Q: What does r2SCAN+U and PBEsol+U give for CrBeCe₃S₇ (space group #173)?
A: The centre of the most intense infrared absorption band is 163 cm⁻¹, the integrated intensity of the strongest infrared absorption band is 1221 km/mol, the total intensity of the IR-active modes is 6344 km/mol and the highest polar LO phonon frequency is 534 cm⁻¹.

Task: estimate the r2SCAN+U and HSE06 result for VErO₃ (space group #62).
Answer: centre of the most intense infrared absorption band 382 cm⁻¹, integrated intensity of the strongest infrared absorption band 666 km/mol and total intensity of the IR-active modes 4836 km/mol

Q: What does r2SCAN+rVV10 and r2SCAN give for epsilon-GaTe?
A: The centre of the most intense infrared absorption band is 181 cm⁻¹, the integrated intensity of the strongest infrared absorption band is 141 km/mol, the total intensity of the IR-active modes is 201 km/mol and the highest polar LO phonon frequency is 203 cm⁻¹.

Q: What does DFT (r2SCAN) give for KBPO₄F (space group #9)?
A: The centre of the most intense infrared absorption band is 1001 cm⁻¹, the integrated intensity of the strongest infrared absorption band is 1009 km/mol, the total intensity of the IR-active modes is 5377 km/mol and the highest polar LO phonon frequency is 1300 cm⁻¹.

Task: estimate the DFT (r2SCAN) result for PdRb₂CsF₅ (space group #127).
Answer: centre of the most intense infrared absorption band 527 cm⁻¹, integrated intensity of the strongest infrared absorption band 330 km/mol, total intensity of the IR-active modes 1246 km/mol and highest polar LO phonon frequency 564 cm⁻¹

Q: What does r2SCAN+rVV10 and r2SCAN give for SnCO₃ (space group #62)?
A: The centre of the most intense infrared absorption band is 1499 cm⁻¹, the integrated intensity of the strongest infrared absorption band is 1969 km/mol, the total intensity of the IR-active modes is 4129 km/mol and the highest polar LO phonon frequency is 1608 cm⁻¹.

Task: estimate the r2SCAN+rVV10 and r2SCAN result for cubic SnCsBr₃.
Answer: centre of the most intense infrared absorption band 58 cm⁻¹, integrated intensity of the strongest infrared absorption band 1397 km/mol, total intensity of the IR-active modes 1798 km/mol and highest polar LO phonon frequency 162 cm⁻¹

Task: estimate the DFT (r2SCAN) result for AgB₃O₅ (space group #33).
Answer: centre of the most intense infrared absorption band 992 cm⁻¹, integrated intensity of the strongest infrared absorption band 1467 km/mol, total intensity of the IR-active modes 8483 km/mol and highest polar LO phonon frequency 1485 cm⁻¹

Task: estimate the DFT (r2SCAN) result for NaI₃O₈ (space group #81).
Answer: centre of the most intense infrared absorption band 484 cm⁻¹, integrated intensity of the strongest infrared absorption band 1907 km/mol, total intensity of the IR-active modes 8106 km/mol and highest polar LO phonon frequency 833 cm⁻¹

Q: What does DFT (r2SCAN) give for MoHoB₄ (space group #55)?
A: The centre of the most intense infrared absorption band is 184 cm⁻¹, the integrated intensity of the strongest infrared absorption band is 194 km/mol, the total intensity of the IR-active modes is 1242 km/mol and the highest polar LO phonon frequency is 845 cm⁻¹.

Task: estimate the r2SCAN+U+rVV10 and HSE06 result for C₆H₁₂MnO₁₄P₂ (space group #2).
Answer: centre of the most intense infrared absorption band 2905 cm⁻¹, integrated intensity of the strongest infrared absorption band 7456 km/mol, total intensity of the IR-active modes 30412 km/mol and highest polar LO phonon frequency 3646 cm⁻¹

Task: estimate the DFT (r2SCAN) result for WCa₂SrN₄ (space group #61).
Answer: centre of the most intense infrared absorption band 760 cm⁻¹, integrated intensity of the strongest infrared absorption band 1148 km/mol, total intensity of the IR-active modes 7293 km/mol and highest polar LO phonon frequency 927 cm⁻¹

Task: estimate the DFT (r2SCAN) result for BiZrSbO6 (space group P-31c).
Answer: centre of the most intense infrared absorption band 373 cm⁻¹, integrated intensity of the strongest infrared absorption band 2768 km/mol, total intensity of the IR-active modes 10615 km/mol and highest polar LO phonon frequency 682 cm⁻¹

Q: What does r2SCAN+rVV10 and r2SCAN give for YInSe3 (space group P3m1)?
A: The centre of the most intense infrared absorption band is 176 cm⁻¹, the integrated intensity of the strongest infrared absorption band is 739 km/mol, the total intensity of the IR-active modes is 1162 km/mol and the highest polar LO phonon frequency is 266 cm⁻¹.

Task: estimate the r2SCAN and HSE06 result for IrYLaO₆ (space group #163).
Answer: centre of the most intense infrared absorption band 531 cm⁻¹, integrated intensity of the strongest infrared absorption band 2752 km/mol, total intensity of the IR-active modes 11794 km/mol and highest polar LO phonon frequency 706 cm⁻¹

Q: What does r2SCAN+rVV10 and r2SCAN give for BiCa₂F (space group #14)?
A: The centre of the most intense infrared absorption band is 281 cm⁻¹, the integrated intensity of the strongest infrared absorption band is 256 km/mol, the total intensity of the IR-active modes is 1525 km/mol and the highest polar LO phonon frequency is 370 cm⁻¹.